Computed values

1. hexagonal Zr₄ZnGeC₂ (space group P6̄m2, no. 187): r2SCAN closest Zr–C contact distance 2.30 Å, closest Zr–Ge contact distance 2.90 Å, closest Zr–Zn contact distance 2.99 Å
2. antifluorite sodium selenide: SCAN volumetric mass density 2.72 g cm⁻³; vs experimental value: density = 2.625 g/cm³ (283 K)
3. ZrTaFe (space group Amm2): r2SCAN Zr 4d contribution to N(E_F) in states per eV per Zr atom 0.64, Ta 5d contribution to N(E_F) in states per eV per Ta atom 0.63, Fe 3d contribution to N(E_F) in states per eV per Fe atom 0.54
4. orthorhombic ordered Sr₀.₅Ca₀.₅Pt₅ (space group Pmmm, no. 47): r2SCAN C44 67.2 GPa, C55 74.0 GPa, C66 75.5 GPa
5. AgAl3As2Te2 (space group P-4m2): r²SCANh, of the electrons alone, at long wavelengths Δn 0.058, index of refraction (n) 2.754
6. triclinic Cu₇Ag (space group P1̄, no. 2): r2SCAN modulus of rigidity 49.0 GPa, Young's modulus (Y) 133 GPa, Poisson ratio (ν) 0.35, volumetric mass density 9.40 g cm⁻³, bulk modulus of elasticity 152 GPa, universal anisotropy 1.7
7. PtVMoSe₆, 2D form: PBEsol length of lattice vector a 3.239 Å, b-axis lattice constant 18.32 Å, thickness between the outermost atoms 3.657 Å
8. monoclinic Li₂NpGeSe₄ (space group P2/m, no. 10): r2SCAN hole effective mass m_h* at 4° from the (001) normal 0.50 m0, m*_h,b 0.51 m0, hole effective mass at 4° from the a axis 1.1 m0
9. tetragonal Ag₂CuSi (space group P4/mmm, no. 123): HSE06 (remark: doubtful: it includes the strain energy of another functional's geometry) formation enthalpy 0.26 eV atom⁻¹
10. rhombohedral Rb₂Mg₃PaF₁₂ (space group R3̄m, no. 166): r2SCAN closest Mg–F contact distance 1.95 Å, closest Pa–F contact distance 2.30 Å, closest Rb–F contact distance 2.76 Å
11. orthorhombic Pt₂Al (space group Pnma, no. 62): r2SCAN Re ε_r at 633 nm wavelength -4.0, dielectric loss factor ε″ at 633 nm wavelength 23
12. monoclinic AgBS₂ (space group P2₁, no. 4): r2SCAN K_0 35 GPa
13. Nb2C (space group P-3m1), at 300 K: r2SCAN force from third-order IFCs as % of that from second-order IFCs at classical thermal displacements 11, four-phonon scattering as a percentage of all scattering of heat-carrying phonons 9, coherences' conductivity κ_C as a percentage of total lattice thermal conductivity 0.00
14. tetragonal Sr₂CaWO₆, Sr_{Ca}, in the growth that favours it most: r²SCAN with HSE06 band edges (remark: The perfect crystal gains by a distortion that a defect or a carrier set off in another calculation, so it is probably unstable at 0 K, and these numbers are for the undistorted form) charge-state +1 formation energy (E_F at the VB maximum) -0.92 eV, charge-state 0 formation energy (E_F at the VB maximum) 0.34 eV
15. ZnGdPtGe2 (space group I-4m2): SevenNet-l3i5 (machine-learned potential) wavenumber of the lowest-lying optical phonon at the Brillouin zone centre (negative if imaginary) -53.04 cm⁻¹
16. orthorhombic ordered Rb₀.₅Na₀.₅AlC₂N₄ (space group P2₁2₁2, no. 18): r2SCAN BTE-calculated LTC along the a axis at 300 K using r2SCAN 2.05 W/(m·K), component of the lattice thermal conductivity tensor along b at 300 K (DFT-r2SCAN, BTE) 2.31 W/(m·K), c-axis phonon thermal conductivity κ_ph at T = 300 K (Boltzmann transport equation, r²SCAN meta-GGA) 1.54 W/(m·K), Λ at κ_cum/κ_L = 0.5 (r2SCAN phonon BTE, 300 K) 5.0 nm, direction-averaged phonon thermal conductivity of the isotopically pure crystal at 300 K from the Boltzmann transport equation with r2SCAN 1.98 W/(m·K), Γ_4ph/Γ_total of heat-carrying phonons at 300 K (r2SCAN, BTE) 23.3 %
17. Zr4Fe2In5 (space group P2/m): r2SCAN d_NN(Fe–Fe) 2.53 Å, closest Zr–Fe contact distance 2.61 Å, closest Fe–In contact distance 2.81 Å, d_NN(In–In) 2.98 Å
18. Ba4AgSb3O12 (space group Im-3m): HSE06 + spin-orbit coupling Seebeck coefficient S (undoped, DOS scattering, 900 K) -698 μV K⁻¹
19. trigonal BaAl₂Ti₂O₈ (space group P3̄, no. 147): r2SCAN low-frequency dielectric constant 7.7
20. V12RuGa3 (space group Pmmm): r2SCAN ρλ along the worst axis 15.8 ×10⁻¹⁶ Ω m²
21. tetragonal CoAl₂ (space group I4/mmm, no. 139): PET-OMat-S (machine-learned potential) formation enthalpy -0.41 eV atom⁻¹
22. TlSeS (space group C2): r²SCAN+rVV10 V/N 26.8 Å3/atom
23. corundum-type Mg₄Ta₂O₉ (space group P3̄c1, no. 165), conduction-band electrons: HSE06 + spin-orbit coupling thermopower at 900 K for a doping level of 1e+18 cm⁻³ -694 μV K⁻¹, thermopower at 900 K for a doping level of 1e+19 cm⁻³ -496 μV K⁻¹, thermopower at 900 K for a doping level of 1e+20 cm⁻³ -301 μV K⁻¹
24. monoclinic Bi₂(O₂)F₆ (space group P2₁/c, no. 14): HSE06 calculated lowest direct bandgap 4.29 eV, calculated band gap including spin-orbit coupling 4.22 eV